Simulation summary

Formula & Symmetry & Functional & DOS within ~0.2 eV of E$_{F}$ [states/eV per atom] \\
\hline
NiB$_{2}$ & #194 & r2SCAN & 0.406 \\
SrAl2H2 & P-3m1 & HSE06 & 0.033 \\